Calculated properties

| crystal | space group | system | functional | result |
|---|---|---|---|---|
| gallium bismuth arsenide Ga$_8$BiAs$_7$ | F-43m | - | HSE | volume 24 Å³/atom |
| scandium manganese tin carbide Sc$_2$MnSnC | P4/mmm | - | r²SCAN | interband ε2 (0.5 eV) 33; interband ε2 (0.75 eV) 33; interband ε2 (1 eV) 29; interband ε2 (1.25 eV) 29; interband ε2 (1.5 eV) 18; interband ε2 (2 eV) 13 |
| intermetallic La$_8$Co$_2$In | C2/m | - | r²SCAN | elastic constant (C46) -4.4 GPa |
| intermetallic Y$_2$CoPd | P4/mmm | - | r²SCAN + SOC | spin magnetisation 0.12 T |
| brannerite-type V$_2$MgO$_6$ | C2/m | H interstitial | r²SCAN with HSE06 band edges | zero phonon line (hole capture at charge 0) 2.69 eV; relaxation energy (hole capture at charge 0) 0.74 eV; emission peak if radiative (hole capture at charge 0) 1.94 eV; emission width at 300 K (hole capture at charge 0) 0.62 eV |
| BeCd3S2Se2 | R3m | - | r²SCAN+rVV10 | volume 24 Å³/atom |
| scandium nickel aluminum silicide Sc$_2$Ni$_4$AlSi$_3$ | P-4m2 | - | r²SCAN | field gradient Vzz (Sc) 1.96 ×10²¹ V/m²; field gradient's asymmetry (Sc) 0.58; quadrupole coupling size (Sc) 10.4 MHz; highest NQR line (Sc) 2.15 MHz; field gradient Vzz (Al) -1.27 ×10²¹ V/m²; field gradient's asymmetry (Al) 0.00 |
| Ba2(BO3)Cl | P-3m1 | - | r²SCAN | distance to the next valence band 0.16 eV |
| Ca3Pt4Al4 | I-43m | - | r²SCAN | mean Bader basin volume (Ca) 14.8 Å³; mean Bader basin volume (Pt) 38.6 Å³; mean Bader basin volume (Al) 7.4 Å³ |
| La2Al3Ge | P-6m2 | - | r²SCAN | mean interband ε2 from 800 to 2500 nm 19 |
| intermetallic MnNiIrPt | Pmmm | - | PBEsol+SOC | density of states within about 0.2 eV of the Fermi level 1.113 states/eV per atom; largest spin moment on one atom 3.102 μB; largest orbital moment on one atom, in size 0.125 μB |
| Cd(0001)–CoSi$_2$(110) interface | - | - | r²SCAN+rVV10 | work of separation 1.75 J/m²; work of adhesion (at most twice the metal's surface energy) 0.92 J/m²; contact angle 0 degrees; spacing 2.30 Å |
| Zn2Cr3O8 | P63mc | - | r²SCAN+U | Curie temperature 155 K; mean field temperature 331 K; Curie Weiss temperature 331 K; magnon bandwidth 126 meV; spin wave stiffness 98 meV Å²; exchange stiffness 1.7 pJ/m |
| C$_{14}$H$_{10}$ClNO$_2$ | P-1 | - | r²SCAN+rVV10 | energy above hull 255 meV/atom; cohesive energy 5.26 eV/atom; density 1.53 g/cm³ |
| intermetallic YMgPdIn | F-43m | - | r²SCAN | mean Bader charge (Y) 1.57 e; mean Bader charge (Mg) 1.53 e; mean Bader charge (Pd) -1.73 e; mean Bader charge (In) -1.36 e |
| calcium nickel palladium oxide CaNiPd$_3$O$_8$ | R-3m | - | r²SCAN+U | Curie Weiss temperature -10 K |